formula; space group; system; method; remark; E(α = 1 μm⁻¹) with SOC [eV]
ThTe2I2; C2/m, no. 12; gap: HSE06, wavelength: 589, thickness: 500; r2SCAN with spin-orbit coupling, by independent particles and with the shift to HSE06's gap, where absorption reaches 1 per μm; by direct transitions alone, 0.49 eV above the indirect gap; 1.65